{"formula": "C15H8O4", "sg": "P-1", "xc": "r²SCAN+rVV10 shifted to the HSE06 gap", "long-wavelength refractive index": 1.98, "ε_∞": 3.92, "index of refraction n for 589 nm light": 2.14, "birefringence Δn at long wavelengths": 0.713, "Δn(589 nm)": 0.908, "direct-transition absorption onset at α = 1 × 10⁴ cm⁻¹ [eV]": 2.53}
{"formula": "FrLiMgTe2", "sg": "I-4m2", "xc": "r²SCAN+rVV10 shifted to the HSE06 gap", "long-wavelength refractive index": 2.22, "ε_∞": 4.95, "index of refraction n for 589 nm light": 2.36, "birefringence Δn at long wavelengths": 0.015, "Δn(589 nm)": 0.017, "Abbe's number": 12}
{"formula": "RbKIrF6", "sg": "P312", "xc": "r²SCAN shifted to the HSE06 gap", "long-wavelength refractive index": 1.46, "ε_∞": 2.13, "index of refraction n for 589 nm light": 1.48, "birefringence Δn at long wavelengths": 0.016, "Δn(589 nm)": 0.021, "direct-transition absorption onset at α = 1 × 10⁴ cm⁻¹ [eV]": 3.32}
{"formula": "HoPaSi2O8", "sg": "I-4m2", "xc": "r²SCAN shifted to the HSE06 gap", "long-wavelength refractive index": 1.88, "ε_∞": 3.53, "index of refraction n for 589 nm light": 1.91, "birefringence Δn at long wavelengths": 0.068, "Δn(589 nm)": 0.073, "Abbe's number": 35}
{"formula": "SbS8Cl3", "sg": "P-1", "xc": "r²SCAN+rVV10 shifted to the HSE06 gap", "long-wavelength refractive index": 2.17, "ε_∞": 4.73, "index of refraction n for 589 nm light": 2.27, "birefringence Δn at long wavelengths": 0.289, "Δn(589 nm)": 0.336, "Abbe's number": 16}
{"formula": "AgTaS3", "sg": "Pnma", "xc": "r²SCAN shifted to the HSE06 gap", "long-wavelength refractive index": 2.92, "ε_∞": 8.54, "index of refraction n for 589 nm light": 3.03, "birefringence Δn at long wavelengths": 0.484, "Δn(589 nm)": 0.391, "direct-transition absorption onset at α = 1 × 10⁴ cm⁻¹ [eV]": 1.37}
{"formula": "C6H8Cl2N4", "sg": "C2/c", "xc": "r²SCAN+rVV10 shifted to the HSE06 gap", "long-wavelength refractive index": 1.74, "ε_∞": 3.03, "index of refraction n for 589 nm light": 1.78, "birefringence Δn at long wavelengths": 0.354, "Δn(589 nm)": 0.386, "Abbe's number": 31}
{"formula": "Rb8I4Br3Cl", "sg": "R-3m", "xc": "r²SCAN+rVV10 shifted to the HSE06 gap", "long-wavelength refractive index": 1.65, "ε_∞": 2.73, "index of refraction n for 589 nm light": 1.68, "birefringence Δn at long wavelengths": 0.004, "Δn(589 nm)": 0.005, "Abbe's number": 31}
{"formula": "Sr3Al2Bi4", "sg": "C2/c", "xc": "r²SCAN+rVV10 shifted to the HSE06 gap", "long-wavelength refractive index": 3.50, "ε_∞": 12.2, "index of refraction n for 589 nm light": 4.54, "birefringence Δn at long wavelengths": 0.198, "Δn(589 nm)": 0.782, "direct-transition absorption onset at α = 1 × 10⁴ cm⁻¹ [eV]": 1.14}
{"formula": "C5H5AlBr3N", "sg": "P2_1/c", "xc": "r²SCAN+rVV10 shifted to the HSE06 gap", "long-wavelength refractive index": 1.72, "ε_∞": 2.97, "index of refraction n for 589 nm light": 1.76, "birefringence Δn at long wavelengths": 0.173, "Δn(589 nm)": 0.191, "Abbe's number": 31}
{"formula": "DyPoBr", "sg": "Pmmn", "xc": "r²SCAN+rVV10 shifted to the HSE06 gap", "long-wavelength refractive index": 2.55, "ε_∞": 6.52, "index of refraction n for 589 nm light": 2.94, "birefringence Δn at long wavelengths": 0.432, "Δn(589 nm)": 0.780, "direct-transition absorption onset at α = 1 × 10⁴ cm⁻¹ [eV]": 2.41}
{"formula": "C13H9N3O6S4", "sg": "P-1", "xc": "r²SCAN+rVV10 shifted to the HSE06 gap", "long-wavelength refractive index": 2.27, "ε_∞": 5.16, "index of refraction n for 589 nm light": 1.98, "birefringence Δn at long wavelengths": 0.179, "Δn(589 nm)": 0.997, "direct-transition absorption onset at α = 1 × 10⁴ cm⁻¹ [eV]": 0.90}
{"formula": "CsIn2TiBr6", "sg": "Cm", "xc": "r²SCAN+U+rVV10 shifted to the HSE06 gap", "long-wavelength refractive index": 2.35, "ε_∞": 5.54, "index of refraction n for 589 nm light": 2.51, "birefringence Δn at long wavelengths": 0.371, "Δn(589 nm)": 0.645, "direct-transition absorption onset at α = 1 × 10⁴ cm⁻¹ [eV]": 1.27}
{"formula": "Rb2LiCaBr5", "sg": "Cmc2_1", "xc": "r²SCAN+rVV10 shifted to the HSE06 gap", "long-wavelength refractive index": 1.70, "ε_∞": 2.88, "index of refraction n for 589 nm light": 1.72, "birefringence Δn at long wavelengths": 0.015, "Δn(589 nm)": 0.016, "Abbe's number": 38}
{"formula": "C20H22N2O10", "sg": "P-1", "xc": "r²SCAN+rVV10 shifted to the HSE06 gap", "long-wavelength refractive index": 1.78, "ε_∞": 3.15, "index of refraction n for 589 nm light": 1.84, "birefringence Δn at long wavelengths": 0.373, "Δn(589 nm)": 0.479, "Abbe's number": 13}
{"formula": "Na3Mn(BO3)(PO4)", "sg": "P2_1/m", "xc": "r²SCAN+U shifted to the HSE06 gap", "long-wavelength refractive index": 1.65, "ε_∞": 2.71, "index of refraction n for 589 nm light": 1.67, "birefringence Δn at long wavelengths": 0.190, "Δn(589 nm)": 0.220, "Abbe's number": 30}